{"compound": "Ruddlesden-Popper Ba2ZrO4", "space_group": "#139", "method": "DFT (r2SCAN)", "volume of the conventional unit cell [Å³]": 237.3, "number of atoms in the cell": 14}
{"compound": "Sr2ZrTiO6", "space_group": "#99", "method": "DFT-PBEsol", "unit cell volume [Å³]": 130.2, "number of atoms in the cell": 10}
{"compound": "KBaPdTaO6", "space_group": "Pnnm", "method": "r²SCAN+rVV10", "unit-cell volume (Z = 8) [Å³]": 1054, "volume per atom [Å³]": 13.18}
{"compound": "In2GaSb3", "space_group": "#44", "method": "DFT (r2SCAN)", "unit-cell volume [Å³]": 395.8, "number of atoms in the cell": 12}
{"compound": "K2SiP2", "space_group": "Ibam", "method": "DFT-PBEsol", "cell volume V [Å³]": 529.9, "number of formula units Z": 4}
{"compound": "SiCO4", "space_group": "Cc", "method": "RPBE", "cell volume V (Z = 4) [Å³]": 258.1, "volume per atom [Å³]": 10.75}
{"compound": "Ho3SiS2", "space_group": "#71", "method": "DFT (r2SCAN)", "volume of the conventional unit cell (12 atoms) [Å³]": 263.9}
{"compound": "Hf7AlC2N2", "space_group": "#25", "method": "MACE-MPA-0 (machine-learned potential)", "volume of the unit cell (12 atoms) [Å³]": 184.1}